Simulation summary

crystal & symmetry & theory & magnetic anisotropy constant [MJ/m³] & magnetic anisotropy energy [meV per magnetic atom] \\
\hline
monoclinic Hf$_2$FeGe & #11 & r²SCAN + SOC & 3.18 & 1.4 \\